Simulation summary

MgCd4Te5 (I-4m2, tetragonal) by r²SCAN → minimum optical phonon frequency ω_min at the Γ point (imaginary modes negative) 31.29 1/cm, mean linear expansion coefficient α at 300 K 4.062 ppm/°C, Grüneisen parameter at 300 K 0.423, heat capacity Cp at 300 K 242.2 J/(mol K), S at 298.15 K 463.4 J/(mol K)
MnGe53 (F-43m, cubic), element: Mn by a learned potential, harmonic, on a structure that the potential relaxed and DFT didn't → edge ratio ν_high/ν_low of the lowest-lying vibrational band gap predicted by an ML potential (1 for a gapless spectrum) 1, zero-point energy from a machine-learned potential 35.9 meV/atom, S_vib (298 K, MLIP) 1685 J/(mol K), centroid of the Mn partial VDOS from a machine-learned force field (MLFF) 192 1/cm, rms displacement of Mn along one axis at 298 K from a machine-learned potential 0.110 Å